According to r²SCAN, BAl3Sb4 (R3m) has a unit cell volume (hexagonal axes) of 641.3 Å³, a number of atoms in the cell of 24 and a volume per atom of 26.72 Å³. According to GGA-PBEsol, SrZnSb2 (Pnma) has a unit-cell volume of 428.6 Å³ and a number of atoms in the cell of 16.